{"compound": "LiLa2AgO2Se2", "space_group": "P-4m2", "method": "MACE-MPA-0 (machine-learned potential)", "unit cell volume [Å³]": 157.1, "number of formula units Z": 1, "volume per atom [Å³]": 19.63}
{"compound": "RuRh3ZnAl3", "space_group": "R-3m, No. 166", "method": "r2SCAN meta-GGA", "unit cell volume (hexagonal axes, 24 atoms) [Å³]": 317.0}
{"compound": "TaAgZn6", "space_group": "P4/mmm, No. 123", "method": "PET-MAD-S 1.6 (machine-learned potential)", "unit cell volume (Z = 1) [Å³]": 119.0}
{"compound": "Nb6FeSn2", "space_group": "P-62m, No. 189", "method": "GGA-PBEsol", "unit-cell volume [Å³]": 160.0, "number of atoms in the cell": 9}